Calculated properties

| compound | symmetry | case | theory | remark | calculated smallest direct gap [eV] |
|---|---|---|---|---|---|
| ordered In<sub>0.75</sub>Ga<sub>0.25</sub>Te<sub>0.25</sub>S<sub>0.75</sub> | Pm | under biaxial strain of +0.5% in the (001) plane | LDA | doubtful: it relaxed to a cell whose proportions differ from the given one's by over 8% | 1.109 |
| Cs2UO4 | Cmmm | +1% uniaxial strain along [100] | DD-r2SCANH | - | 6.009 |
| Li<sub>2</sub>O(001) | Pnma | t<sub>film</sub> = 5.8 Å | rev-vdW-DF2 | - | 2.298 |
| CdSnO<sub>2</sub> | Pmn2<sub>1</sub> | - | revTPSS | doubtful: the gap is so narrow that the bands may be crossed or inverted | 0.614 |
| ordered Sc<sub>0.5</sub>Ga<sub>0.25</sub>Al<sub>0.25</sub>N | C2/m | - | DD-r2SCANH | - | 2.879 |
| In3AlO6 | P-6m2 | +0.8% uniaxial strain along [11-20] | evGW0@r2SCAN | - | 3.303 |
| In3PAsSb | Cm | - | B3LYP | - | 0.572 |
| ordered Rb<sub>0.5</sub>K<sub>0.5</sub>LiS | P4mm | - | HSE06 | - | 4.012 |
| HgInPSe | R3m | - | GW (G₀W₀@r2SCAN) | - | 0.507 |
| PbCN<sub>2</sub> | Pnma | 2D sheet, 1 monolayer | HSE06 | - | 3.231 |
| antifluorite Li<sub>2</sub>S | Fm-3m | - | HSE06@PBE | - | 5.322 |
| ordered Ge<sub>0.5</sub>Si<sub>0.5</sub>C | R3m | -1% axial strain in the [0001] direction | HSE06 | - | 2.984 |
| KCuH<sub>2</sub> | C2/m | +1% axial strain in the [001] direction | PBEsol | - | 1.431 |
| C<sub>4</sub>HN<sub>5</sub> | P2<sub>1</sub>/c | +1.5% axial strain in the [100] direction | GW (G₀W₀@PBEsol) | - | 6.647 |
| MoS2 | R3m | on the lattice of MoSe2 | LDA | - | 1.414 |
| CdZn4S2Se3 | R3m | -1.2% biaxial strain in the (0001) plane | mBJ | - | 2.671 |